TaFe0.25Ru0.75P (Pnma), random alloy by DFT (r2SCAN) → energy of formation -0.80 eV/atom
Sc₃CoIn₃Sn₂ (#189) by DFT (r2SCAN) → energy of formation -0.43 eV/atom